formula, symmetry, system, theory, remark, result
C2Cl16Si6, "P-1, triclinic", -, HSE06+D3, doubtful, orientationally averaged effective hole mass (harmonic average) 5.928 m0
Fe2Pd3Si, "P4/mmm, tetragonal", -, r2SCAN, -, formation energy per atom -0.2 eV/atom
ScCoIrGa, "F-43m, cubic", -, r2SCAN, -, Sc 3d projected DOS at the Fermi level (states/eV per Sc atom) 0.23; Co 3d projected DOS at the Fermi level (states/eV per Co atom) 0.33; Ir 5d projected DOS at the Fermi level (states/eV per Ir atom) 0.23; Ga 4s projected DOS at the Fermi level (states/eV per Ga atom) 0.014; Ga 4p projected DOS at the Fermi level (states/eV per Ga atom) 0.21
Cu2MoS4, "P-42m, tetragonal", -, r2SCAN, -, Kurtz–Perry effective second-harmonic generation coefficient dKP 9.39 pm/V; maximum second-order NLO coefficient d for co-polarized fundamental and SH waves 12.8 pm/V; Miller δ 0.060 pm/V
SrLa2Ir, "R3m, rhombohedral", -, r2SCAN, -, theoretical band-gap energy 0.0 eV
Y2Pt3Al5, "Cmc2_1, orthorhombic", -, r2SCAN, -, Drude plasma energy ħΩ_p 3.52 eV; Fermi velocity vF (rms) 4.60 ×10⁵ m/s; ρ0 × λ 19.3 ×10⁻¹⁶ Ω m²; min. plasma freq. 1.66 eV; largest intraband plasma frequency 5.20 eV; ρ × λ (best axis) 9.28 ×10⁻¹⁶ Ω m²
RbAuPo, Pmma, -, r2SCAN+rVV10, -, elastic constant C44 4.8 GPa; elastic constant C55 20.0 GPa; elastic constant C66 10.9 GPa
BaPdPbSn2, "I4mm, tetragonal", -, r2SCAN, -, V/N 28 Å^3/atom
half-Heusler YNiSb, -, substitutional O impurity at the Sb site, r2SCAN with HSE06 band edges, -, E(+1/0) - E_VBM 0.11 eV; donor ionization energy (+1/0) 0.33 eV
Mg2PdAl, "P6_3/mmc, hexagonal", -, r2SCAN+SOC, -, "near-Fermi-level density of states (DOS, window half-width ≈ 0.2 eV) 0.301 states/eV per atom"
TiGeSi, "C2/c, monoclinic", -, r2SCAN, -, dω_max/dP 4.7 cm-1/GPa; γi of the highest-frequency mode 1.63; minimum mode Grüneisen parameter for frequencies at or above 50 cm-1 1.4; bulk modulus B 132 GPa
KNa2SbF6, "R3, rhombohedral", -, r2SCAN, -, mh (∥ ab) 9.9 m0; c-axis hole effective mass 5.7 m0
BaAg5(11-21)/hexagonal gallium nitride (11-20) interface, -, -, r2SCAN+rVV10, -, shortest nearest-neighbor distance across the interface 2.21 Å; dipole-induced potential shift at the interface -1.32 eV
AuCr2Te4, "Fd-3m, cubic", -, r2SCAN+rVV10, -, average QTAIM charge of Au -0.23 e; average QTAIM charge of Cr 0.97 e; average QTAIM charge of Te -0.43 e
amorphous Sb18Si10Se72, -, -, a learned potential, the network and its density may be an artifact of the potential, mass per unit volume 4.389 g/cc; number of atoms per unit volume 32.397 atoms/nm³
LiLa2NbO6, "P2_1/c, monoclinic", -, HSE06, -, theoretical minimum direct band gap 5.16 eV; theoretical SOC-corrected band gap 5.09 eV
Co2Fe3Nb(PO4)6, "R3, rhombohedral", -, r2SCAN+U, -, mn* parallel to the (001) plane 34 m0; me*[001] 16 m0
Ca2PtRhO6, "C2/m, monoclinic", -, PBEsol+U, -, largest ωLO among the polar modes 683 cm^-1
CaAu12, I4/mmm, -, r2SCAN, -, shear modulus 19.5 GPa; Young's modulus of elasticity 55.6 GPa; transverse contraction ratio 0.42; theoretical density 16 g/cc; bulk modulus 120 GPa; universal anisotropy index A^U 1.2
BaNiNpO6, "C2, monoclinic", at a temperature of 600 K, r2SCAN+U, -, κL ∥ a (within one 100 nm grain) 1.5 W/m-K; b-axis lattice thermal conductivity of a single 100 nm grain 1.6 W/m-K; c-axis lattice thermal conductivity of a single 100 nm grain 1.1 W/m-K
LaAcAg2Ge2, "P-3m1, trigonal", -, r2SCAN, -, formation energy per atom -0.7 eV/atom
Co2PdGe2, "P4/mbm, tetragonal", -, r2SCAN + spin-orbit coupling, -, cobalt orbital moment m_orb for S ∥ c 0.024 μ_B
Ga3AlN3Sb, Cm, "+2.4% biaxial strain in the (001) plane, other dimensions held", r2SCAN, -, softest optical mode frequency at q = 0 (negative if unstable) 109.6 cm^-1
PmAl3, "P6_3/mmc, hexagonal", -, r2SCAN, -, bulk modulus B 71 GPa